BaAlNbO5 (C2/c), interstitial H by r2SCAN with HSE06 band edges -> emission linewidth at 300 K for hole capture by the 0 charge state 0.71 eV
ZrPbTl2Se4(110) surface (C2/c) by DFT-r2SCAN -> E_surf 0.3 J m⁻²
Tl3Mg2SnCl9 (P-3m1) by r2SCAN+rVV10 shifted to the HSE06 gap -> long-wavelength index of refraction 1.96, optical dielectric constant 3.83, real refractive index (589 nm) 2.01, birefringence in the long-wavelength limit 0.017, birefringence (λ = 589 nm) 0.017, νd 23
SnIrRhSc (I-4m2) by DFT-r2SCAN -> reflectivity at 450 nm 44 %, reflectivity at 550 nm 46 %, reflectivity at 633 nm 53 %, reflectivity at 650 nm 55 %
ScAsSe3 (P21/m) by DFT-PBEsol (remark: doubtful) -> ⟨ε∞⟩ 15.41, directionally averaged lattice thermal conductivity κL at 300 K 2.060 W m-1 K-1, isotopically pure lattice thermal conductivity κ_pure at 300 K, averaged over x, y and z 2.068 W m-1 K-1, static refractive index n(0) averaged over directions 3.926
W8Sn5O22 (P63/m), tin vacancy, 4f (1/3, 2/3, z) with z = 0.07, growth limit where the defect's ΔHf is lowest by r2SCAN with HSE06 band edges -> charge-state -2 formation energy (EF at the VB maximum) 4.33 eV
PtAu3 (C2/m) by SevenNet-l3i5 (machine-learned potential) -> lowest optical phonon frequency at Γ (imaginary shown as negative) 57.16 cm^-1
monazite-type BiPO4, tin incorporated on the bismuth sublattice, under the most favorable growth conditions for the defect by r2SCAN with HSE06 band edges -> charge-state 0 formation energy (EF at the VB maximum) 1.59 eV, charge-state -1 formation energy (EF at the VB maximum) 3.80 eV